Computed values

PuGa₂ (space group #191) was studied in DFT (r2SCAN), where its unit-cell volume (Z = 1) equals 60.25 Å³.
La₃Pt₄ZnCd₃ (space group #8) was studied in PET-OMAD-S (machine-learned potential), where its unit cell volume (22 atoms) equals 482.4 Å³ and its volume per atom equals 21.93 Å³.